Calculated properties

crystalline Pt3Sb2
functional: r²SCAN
ΔV/V on formation from the elements: -11.5 %
formation energy: -183.0 kJ/mol
energy relative to competing phases: -17.5 kJ/mol

AuAl (Au → Co substitution at 1 of 12 Au sites)
functional: r²SCAN
ΔV/V on formation from the elements: 2.40 %
formation energy: -0.381 eV/atom
energy relative to competing phases: 0.034 eV/atom

crystalline Au2Al
functional: r²SCAN
ΔV/V on formation from the elements: -3.06 %
formation energy: -92.1 kJ/mol
energy relative to competing phases: -3.0 kJ/mol
Young's modulus: 103 GPa
B0: 137 GPa
rigidity modulus: 37 GPa

crystalline Ni5Sb2
functional: r²SCAN
ΔV/V on formation from the elements: -19.6 %
formation energy: -84.7 kJ/mol
energy relative to competing phases: 13.3 kJ/mol
Young's modulus: 156 GPa
B0: 165 GPa
rigidity modulus: 58 GPa

Pt2Al3 (Al → Sn substitution at 1 of 12 Al sites)
functional: r²SCAN
ΔV/V on formation from the elements: 0.367 %
formation energy: -1.017 eV/atom
energy relative to competing phases: 0.026 eV/atom

crystalline Ag2Ga
functional: r²SCAN
ΔV/V on formation from the elements: -6.49 %
formation energy: -3.12 kJ/mol
energy relative to competing phases: -3.0 kJ/mol
Young's modulus: 75.9 GPa
B0: 97 GPa
rigidity modulus: 28 GPa

Au5Zn8 with Cu on 4 of 10 Au sites
functional: r²SCAN
ΔV/V on formation from the elements: -2.44 %
formation energy: -0.184 eV/atom
energy relative to competing phases: -0.013 eV/atom

NiIn with Zn on 1 of 12 Ni sites
functional: r²SCAN
ΔV/V on formation from the elements: -7.00 %
formation energy: -0.212 eV/atom
energy relative to competing phases: 0.013 eV/atom

AuIn2 (In → Ga substitution at 7 of 14 In sites)
functional: r²SCAN
ΔV/V on formation from the elements: 1.48 %
formation energy: -0.2445 eV/atom
energy relative to competing phases: 0.0240 eV/atom

NiIn
functional: r²SCAN
ΔV/V on formation from the elements: -7.49 %
formation energy: -42.92 kJ/mol
energy relative to competing phases: -7.08 kJ/mol
Young's modulus: 150.500 GPa
B0: 117.4 GPa
rigidity modulus: 58.5 GPa

Ag9In4 with Pt on 4 of 36 Ag sites and Bi on 2 of 16 In sites
functional: r²SCAN
remark: it fails the test of stability
ΔV/V on formation from the elements: -7.31 %
formation energy: -0.108 eV/atom
energy relative to competing phases: 0.054 eV/atom

crystalline Co2Zn11
functional: r²SCAN
ΔV/V on formation from the elements: -4.39 %
formation energy: -87.8 kJ/mol
energy relative to competing phases: -32 kJ/mol
Young's modulus: 149 GPa
B0: 115 GPa
rigidity modulus: 58 GPa

NiAl3 with 4/8 of the Ni sublattice occupied by Cu and 2/24 of the Al sublattice by Bi
functional: r²SCAN
remark: it fails the test of stability
ΔV/V on formation from the elements: -2.12 %
formation energy: -0.155 eV/atom
energy relative to competing phases: 0.11 eV/atom

AgIn (In → Sn substitution at 1 of 10 In sites)
functional: r²SCAN
remark: it fails the test of stability
ΔV/V on formation from the elements: -1.25 %
formation energy: 0.0114 eV/atom
energy relative to competing phases: 0.059 eV/atom

Pt3In2 (In → Ga substitution at 1 of 8 In sites)
functional: r²SCAN
ΔV/V on formation from the elements: -3.82 %
formation energy: -0.589 eV/atom
energy relative to competing phases: -0.0020 eV/atom

FeSb2
functional: r²SCAN
ΔV/V on formation from the elements: -16.2 %
formation energy: 23.13 kJ/mol
energy relative to competing phases: 23.1 kJ/mol
Young's modulus: 145 GPa
B0: 78 GPa
rigidity modulus: 61 GPa